DFT results

formula	symmetry	system	method	electronic heat capacity coefficient γ [mJ/(mol K²)]
rhombohedral Zr2Ti3Al	R-3m	-	PBEsol+DMFT	28.038
monoclinic PdTeI2	P21/m	-	PBEsol+DMFT	0.632
D019 trititanium aluminide (Ti3Al)	-	-	PBEsol+DMFT	7.808
orthorhombic Hf3VC4	Pmmm	-	PBEsol+DMFT	6.736
CrNi2	Fmmm	-	PBEsol+DMFT	13.554
tetragonal CoNi5In2	I4/mmm	-	PBEsol+DMFT	116.40
orthorhombic Hf2ZrVN4	Pmm2	constrained to the Hf2ZrTaN4 lattice	PBEsol+DMFT	15.096
Co6Ni2AgAl6	Fmmm	-	PBEsol+DMFT	80.67